{"formula": "orthorhombic BaHoCo₄O₇", "sg": "Cmc2₁, No. 36", "xc": "r2SCAN+U", "largest local spin moment inside an atomic sphere, neglecting 4f moments [μ_B]": 2.77, "energy difference E_non-AM − E_AM between the most stable non-altermagnetic and altermagnetic orders [meV per magnetic atom]": -11}